Computed values

At the r2SCAN+U level, the random-alloy phase of NixFe1−xTa2O6 (x = 0.25) (space group P4_2/mnm) shows an average volume per atom of 11.6 Å³/atom.
According to r2SCAN, AuCsPb2 (space group Cmcm) has an average volume per atom of 35.0 Å³/atom.